[r2SCAN] Pt8CuGa2 (space group C2/m): gallium 4p occupation number per atom = 2.2, centre of gravity of the occupied Ga 4p states with respect to the Fermi energy = -5.01 eV